Simulation summary

Within BEEF-vdW, CoPd2Ni9 (space group P4/mmm) (remark: another spin order may be lower) is found to have a magnetic moment of 8.12 μB/formula unit.
Rb3Sc2Cl9 (space group R-3c) was studied in r2SCAN+rVV10, where its magnetic moment equals 0.00 μB/formula unit.
Within r2SCAN+rVV10, LaAuSn (space group P63mc) is found to have a magnetic moment of 0.00 μB/formula unit.
Within r2SCAN, Ba2SrCl6 (space group Immm) is found to have a magnetic moment of 0.00 μB/formula unit.
Within r2SCAN, CuPaO3 (space group C2/m) is found to have a magnetic moment of 0.00 μB/formula unit.
Within PBEsol+U, Co2CO (space group P-6m2) (remark: another spin order may be lower) is found to have a magnetic moment of 3.56 μB/formula unit.
SrBiTiNbO6 (space group F-43m) was studied in r2SCAN, where its magnetic moment equals 0.00 μB/formula unit.
Within SOGGA, Ni7Sn (space group Fm-3m) is found to have a magnetic moment of 2.52 μB/formula unit.